Calculations on SbGa5As6 [P31m] with GFN1-xTB (tight binding) yield a unit cell volume of 299.3 Å³ and a number of formula units Z of 1.